Calculated properties

crystal & space group & case & theory & result \\
\hline
VW2CN2 & P-6m2 & - & PBEsol+DMFT & largest lasting moment of a d shell in the paramagnet 0.152 μB; largest instantaneous moment of a d shell 1.708 μB \\
NiAs-type CrS & - & in the unit cell of TiS & PBEsol+DMFT & largest lasting moment of a d shell in the paramagnet 3.603 μB; largest instantaneous moment of a d shell 3.799 μB \\
trigonal TaMoCN & #164 & - & PBEsol+DMFT & largest lasting moment of a d shell in the paramagnet 0.040 μB; largest instantaneous moment of a d shell 1.728 μB; mass enhancement of the quasiparticles 1.087 \\
hexagonal HfMn$_{2}$O$_{3}$ & #190 & - & PBEsol+DMFT & largest lasting moment of a d shell in the paramagnet 4.531 μB; largest instantaneous moment of a d shell 4.585 μB \\
TaVN2 & Pmm2 & - & PBEsol+DMFT & largest lasting moment of a d shell in the paramagnet 0.064 μB; largest instantaneous moment of a d shell 1.670 μB; mass enhancement of the quasiparticles 1.190 \\
tetragonal Fe$_{4}$Ni$_{2}$GaSn & #115 & - & PBEsol+DMFT & largest lasting moment of a d shell in the paramagnet 2.427 μB; largest instantaneous moment of a d shell 2.662 μB \\
orthorhombic Mn$_{2}$B$_{2}$Si & #65 & - & PBEsol+DMFT & largest lasting moment of a d shell in the paramagnet 0.339 μB; largest instantaneous moment of a d shell 1.833 μB; mass enhancement of the quasiparticles 1.433 \\
tetragonal La$_{2}$Ni$_{3}$ZnSb$_{4}$ & #115 & -1% uniaxial strain parallel to [110] & PBEsol+DMFT & largest lasting moment of a d shell in the paramagnet 0.046 μB; largest instantaneous moment of a d shell 0.930 μB; mass enhancement of the quasiparticles 1.129 \\
Sr2ScRuO6 & P-1, No. 2 & in the unit cell of Sr2LaRuO6 & PBEsol+DMFT & largest lasting moment of a d shell in the paramagnet 2.438 μB; largest instantaneous moment of a d shell 2.744 μB \\
monoclinic PdV$_{2}$AsTe & #11 & - & PBEsol+DMFT & largest lasting moment of a d shell in the paramagnet 0.468 μB; largest instantaneous moment of a d shell 1.951 μB; mass enhancement of the quasiparticles 1.430 \\
cubic V$_{6}$MnIn & #200 & neutral In antisite on the Mn site (In$_\text{Mn}$), calculated in a cell of 32 atoms & PBEsol+DMFT & largest lasting moment of a d shell in the paramagnet 0.261 μB; largest instantaneous moment of a d shell 2.047 μB \\
tetragonal MgCuZn$_{2}$Se$_{4}$ & #121 & -2% uniaxial strain parallel to [100] & PBEsol+DMFT & largest lasting moment of a d shell in the paramagnet 0.048 μB; largest instantaneous moment of a d shell 0.412 μB; mass enhancement of the quasiparticles 1.018 \\
B20 MnSi & - & +1% uniaxial strain parallel to [001] & PBEsol+DMFT & largest lasting moment of a d shell in the paramagnet 0.653 μB; largest instantaneous moment of a d shell 1.961 μB; mass enhancement of the quasiparticles 1.805 \\
WMoAl2N4 & P3m1 & - & PBEsol+DMFT & largest lasting moment of a d shell in the paramagnet 0.102 μB; largest instantaneous moment of a d shell 1.762 μB; mass enhancement of the quasiparticles 1.082 \\
trirutile NiSb$_{2}$O$_{6}$ & - & - & PBEsol+DMFT & largest lasting moment of a d shell in the paramagnet 1.871 μB; largest instantaneous moment of a d shell 1.908 μB \\
orthorhombic Re$_{3}$Fe$_{3}$Ga$_{2}$ & #47 & - & PBEsol+DMFT & largest lasting moment of a d shell in the paramagnet 2.221 μB; largest instantaneous moment of a d shell 2.552 μB \\
tetragonal Y$_{2}$PdAg & #123 & (1 1 0) facet, t$_{film}$ = 9.9 Å & PBEsol+DMFT & largest lasting moment of a d shell in the paramagnet 0.000 μB; largest instantaneous moment of a d shell 0.771 μB; mass enhancement of the quasiparticles 1.002 \\
Heusler NbCo$_{2}$Al & #225 & - & PBEsol+DMFT & largest lasting moment of a d shell in the paramagnet 0.571 μB; largest instantaneous moment of a d shell 1.709 μB; mass enhancement of the quasiparticles 2.068 \\
monoclinic NbSb$_{4}$ & #15 & - & PBEsol+DMFT & largest lasting moment of a d shell in the paramagnet 0.272 μB; largest instantaneous moment of a d shell 1.814 μB; mass enhancement of the quasiparticles 1.168 \\
Ni$_{2}$SiO$_{4}$ spinel & - & +1% equibiaxial strain in (001) & PBEsol+DMFT & largest lasting moment of a d shell in the paramagnet 1.879 μB; largest instantaneous moment of a d shell 1.911 μB \\
orthorhombic Sr$_{2}$Mn$_{4}$PbGe$_{3}$ & #38 & - & PBEsol+DMFT & largest lasting moment of a d shell in the paramagnet 2.600 μB; largest instantaneous moment of a d shell 3.034 μB \\
tetragonal NbCoAl & #107 & vanadium atom occupying a Nb lattice site, substitution level 1/9 & PBEsol+DMFT & largest lasting moment of a d shell in the paramagnet 0.807 μB; largest instantaneous moment of a d shell 2.044 μB \\
trigonal Mo$_{2}$VSe$_{4}$Te$_{2}$ & #156 & - & PBEsol+DMFT & largest lasting moment of a d shell in the paramagnet 0.846 μB; largest instantaneous moment of a d shell 2.054 μB; mass enhancement of the quasiparticles 1.599 \\
tetragonal Hf$_{2}$CoN$_{2}$ & #139 & - & PBEsol+DMFT & largest lasting moment of a d shell in the paramagnet 0.412 μB; largest instantaneous moment of a d shell 1.409 μB; mass enhancement of the quasiparticles 1.793 \\